Pu3AgK4O12 (space group C2/m) | r2SCAN+U | occupation n_5f per Pu atom: 4.7 | normalized first moment of the occupied Pu 5f projected density of states about the VBM: -2.17 eV | occupation n_2p per O atom: 4.6 | normalized first moment of the occupied O 2p projected density of states about the VBM: -2.66 eV
CuRhTi2 (space group I4/mmm) | r2SCAN meta-GGA | occupation n_3d per Ti atom: 2.9 | barycentre of the filled part of the Ti 3d band referenced to the Fermi energy: -2.19 eV | occupation n_4d per Rh atom: 8.3 | barycentre of the filled part of the Rh 4d band referenced to the Fermi energy: -3.62 eV | occupation n_3d per Cu atom: 9.6 | barycentre of the filled part of the Cu 3d band referenced to the Fermi energy: -3.53 eV
PaTl2LiS4 (space group P2/m) | r2SCAN+rVV10 | occupation n_3p per S atom: 4.5 | normalized first moment of the occupied S 3p projected density of states about the VBM: -2.11 eV
Cu2CeTlF8 (space group I422) | r2SCAN+U | occupation n_4f per Ce atom: 1.1 | normalized first moment of the occupied Ce 4f projected density of states about the VBM: -0.59 eV | occupation n_3d per Cu atom: 9.2 | normalized first moment of the occupied Cu 3d projected density of states about the VBM: -3.19 eV | occupation n_2p per F atom: 5.6 | normalized first moment of the occupied F 2p projected density of states about the VBM: -5.26 eV
UY3K4S8 (space group R-3m) | r2SCAN+rVV10 | occupation n_3p per K atom: 6.0 | normalized first moment of the occupied K 3p projected density of states about the VBM: -15.12 eV | occupation n_4d per Y atom: 1.7 | occupation n_6d per U atom: 2.0 | occupation n_5f per U atom: 3.2 | normalized first moment of the occupied U 5f projected density of states about the VBM: -0.20 eV
RuNi4W (space group Cmmm) | r2SCAN meta-GGA | occupation n_5d per W atom: 4.9 | barycentre of the filled part of the W 5d band referenced to the Fermi energy: -3.81 eV | occupation n_3d per Ni atom: 8.8 | barycentre of the filled part of the Ni 3d band referenced to the Fermi energy: -2.11 eV | occupation n_4d per Ru atom: 7.4 | barycentre of the filled part of the Ru 4d band referenced to the Fermi energy: -3.45 eV
Tl3B3Se10 (space group P-1) | r2SCAN meta-GGA | occupation n_6s per Tl atom: 1.9 | normalized first moment of the occupied Tl 6s projected density of states about the VBM: -4.66 eV | occupation n_6p per Tl atom: 0.9 | occupation n_2p per B atom: 2.4 | occupation n_4p per Se atom: 4.2 | normalized first moment of the occupied Se 4p projected density of states about the VBM: -2.90 eV
NbCl4 (niobium tetrachloride) (space group C2/m) | r2SCAN+rVV10 | occupation n_4d per Nb atom: 3.7 | occupation n_3p per Cl atom: 5.3 | normalized first moment of the occupied Cl 3p projected density of states about the VBM: -3.06 eV
Pd3NiTi2ZrAs4 (space group Pm) | r2SCAN meta-GGA | occupation n_4d per Zr atom: 3.0 | barycentre of the filled part of the Zr 4d band referenced to the Fermi energy: -3.03 eV | occupation n_3d per Ti atom: 2.9 | barycentre of the filled part of the Ti 3d band referenced to the Fermi energy: -2.24 eV | occupation n_3d per Ni atom: 8.9 | barycentre of the filled part of the Ni 3d band referenced to the Fermi energy: -2.16 eV
HgK3F7 (space group Cm) | r2SCAN meta-GGA | occupation n_3p per K atom: 6.0 | normalized first moment of the occupied K 3p projected density of states about the VBM: -10.22 eV | occupation n_5d per Hg atom: 9.3 | normalized first moment of the occupied Hg 5d projected density of states about the VBM: -5.56 eV | occupation n_2p per F atom: 5.6 | normalized first moment of the occupied F 2p projected density of states about the VBM: -1.86 eV
Sn2Rh4LaCa (space group P-6m2) | r2SCAN meta-GGA | occupation n_5d per La atom: 2.0 | barycentre of the filled part of the La 5d band referenced to the Fermi energy: -2.54 eV | occupation n_4f per La atom: 0.2 | barycentre of the filled part of the La 4f band referenced to the Fermi energy: -1.72 eV | occupation n_4d per Rh atom: 8.6 | barycentre of the filled part of the Rh 4d band referenced to the Fermi energy: -2.07 eV
Rb3Pb4F12 (space group Im-3) | r2SCAN meta-GGA | occupation n_4p per Rb atom: 6.0 | barycentre of the filled part of the Rb 4p band referenced to the Fermi energy: -9.39 eV | occupation n_6s per Pb atom: 1.8 | barycentre of the filled part of the Pb 6s band referenced to the Fermi energy: -5.15 eV | occupation n_6p per Pb atom: 0.7 | barycentre of the filled part of the Pb 6p band referenced to the Fermi energy: -4.13 eV
Ho5Ga3 (space group P4/ncc) | r2SCAN meta-GGA | occupation n_5d per Ho atom: 2.0 | barycentre of the filled part of the Ho 5d band referenced to the Fermi energy: -1.64 eV | occupation n_4s per Ga atom: 1.1 | barycentre of the filled part of the Ga 4s band referenced to the Fermi energy: -6.32 eV | occupation n_4p per Ga atom: 2.5 | barycentre of the filled part of the Ga 4p band referenced to the Fermi energy: -1.73 eV
In3AgPt4Ba2 (space group P-4m2) | r2SCAN meta-GGA | occupation n_5s per In atom: 1.4 | barycentre of the filled part of the In 5s band referenced to the Fermi energy: -5.77 eV | occupation n_5p per In atom: 2.2 | barycentre of the filled part of the In 5p band referenced to the Fermi energy: -3.03 eV
Al2Y6CN (space group Fm-3m) | r2SCAN meta-GGA | occupation n_4d per Y atom: 1.9 | barycentre of the filled part of the Y 4d band referenced to the Fermi energy: -2.14 eV | occupation n_3p per Al atom: 2.6 | barycentre of the filled part of the Al 3p band referenced to the Fermi energy: -1.48 eV | occupation n_2p per C atom: 3.4 | barycentre of the filled part of the C 2p band referenced to the Fermi energy: -2.24 eV
PdNa2SiP2 (space group Ibam) | r2SCAN meta-GGA | occupation n_4d per Pd atom: 9.4 | normalized first moment of the occupied Pd 4d projected density of states about the VBM: -2.78 eV | occupation n_3p per Si atom: 2.5 | occupation n_3p per P atom: 4.1 | normalized first moment of the occupied P 3p projected density of states about the VBM: -3.44 eV
RbCeAuTe3 (space group Cmcm) | r2SCAN+rVV10 | occupation n_4p per Rb atom: 6.0 | normalized first moment of the occupied Rb 4p projected density of states about the VBM: -11.21 eV | occupation n_5d per Ce atom: 2.3 | occupation n_4f per Ce atom: 1.1 | normalized first moment of the occupied Ce 4f projected density of states about the VBM: -0.71 eV | occupation n_5d per Au atom: 9.7
CsCl-type CuTi | r2SCAN meta-GGA | occupation n_3d per Ti atom: 3.0 | barycentre of the filled part of the Ti 3d band referenced to the Fermi energy: -1.71 eV | occupation n_3d per Cu atom: 9.6 | barycentre of the filled part of the Cu 3d band referenced to the Fermi energy: -3.47 eV
Hf2NiYN4 (space group Cmcm) | r2SCAN meta-GGA | occupation n_2p per N atom: 4.2 | barycentre of the filled part of the N 2p band referenced to the Fermi energy: -3.98 eV
Cu4TeSe3 (space group Pmn21) | r2SCAN meta-GGA | occupation n_4p per Se atom: 4.8 | barycentre of the filled part of the Se 4p band referenced to the Fermi energy: -3.20 eV
Sr3NiInO6 (space group P21/c) | r2SCAN+U | occupation n_2p per O atom: 5.2 | normalized first moment of the occupied O 2p projected density of states about the VBM: -2.22 eV
WTlNaF6 (space group P-31c) | r2SCAN+U | occupation n_6s per Tl atom: 1.9 | normalized first moment of the occupied Tl 6s projected density of states about the VBM: -3.40 eV | occupation n_6p per Tl atom: 0.3 | normalized first moment of the occupied Tl 6p projected density of states about the VBM: -5.39 eV | occupation n_5d per W atom: 3.3 | normalized first moment of the occupied W 5d projected density of states about the VBM: -4.12 eV
Pd3La2Si5 (space group Ibam) | r2SCAN meta-GGA | occupation n_3p per Si atom: 2.7 | barycentre of the filled part of the Si 3p band referenced to the Fermi energy: -3.70 eV
MgAlF5 (space group P212121) | r2SCAN meta-GGA | occupation n_3p per Al atom: 0.5 | normalized first moment of the occupied Al 3p projected density of states about the VBM: -3.24 eV | occupation n_2p per F atom: 5.7 | normalized first moment of the occupied F 2p projected density of states about the VBM: -1.86 eV